Calculations on Zr6N5 [I4/mmm, tetragonal] with DFT-r2SCAN yield a cell volume V of 579.0 Å³ and a number of formula units Z of 4.

With DFT-r2SCAN, we obtain for La8Pt5Au [I-4, tetragonal] a conventional cell volume of 776.4 Å³ and a number of atoms in the cell of 28.

Calculations on GaAlIn2PAs3 [Pmm2, orthorhombic] with AM05 yield a unit-cell volume (8 atoms) of 198.2 Å³.

With DFT-r2SCAN, we obtain for Ti2Ru2Si [P3m1, trigonal] a cell volume of 832.8 Å³ and a number of formula units Z of 12.

Calculations on CrTaC2 [P4/mmm, tetragonal] with DFT-PBE yield a volume of the conventional unit cell (4 atoms) of 41.30 Å³.

With r²SCAN+rVV10, we obtain for CuInZrTe4 [P3m1, trigonal] a unit cell volume of 215.0 Å³ and a number of formula units Z of 1.

Calculations on indium niobate [C2/c, monoclinic] with DFT-r2SCAN yield a conventional cell volume of 279.0 Å³ and a number of formula units Z of 4.

Calculations on Ag3Cd2BiO6 [C2/m, monoclinic] with DFT-HSE06 yield a unit cell volume (Z = 2) of 378.6 Å³ and a volume per atom of 15.78 Å³.

With rev-vdW-DF2, we obtain for W3MoTe8 [Imm2, orthorhombic] a volume of the unit cell of 610.4 Å³ and a number of atoms in the cell of 24.

Calculations on heazlewoodite-type trinickel diselenide with MACE-MPA-0 (machine-learned potential) yield a volume of the conventional unit cell (hexagonal axes, Z = 3) of 228.1 Å³.

Calculations on delta-titanium nitride with DFT-PBEsol yield a cell volume V (Z = 4) of 74.83 Å³.

With r²SCAN+U, we obtain for V2Si2O7 [P-31m] a unit-cell volume of 135.0 Å³ and a number of formula units Z of 1.